We ran r²SCAN+rVV10 on TiMnTe4 (P-3m1) (+1.5% biaxial strain in the (0001) plane) and found that its near-Fermi-level density of states (DOS, window half-width ≈ 0.2 eV) is 0.504 states/eV per atom, its near-E_F spin polarization is 57.32 %, its largest atomic spin magnetic moment is 3.601 μB, its energy relative to the unstrained structure is 2.967 meV/atom and its half-trace of the in-plane stress tensor (compression negative) is 1.133 GPa.

We ran SCAN on PdCu4Sb (F-43m) and found that its near-Fermi-level density of states (DOS, window half-width ≈ 0.2 eV) is 0.382 states/eV per atom.